With r2SCAN, we obtain for BaCO3 (Imm2, no. 44) a lowest optical phonon at the zone centre (negative if imaginary) of 58.22 cm⁻¹.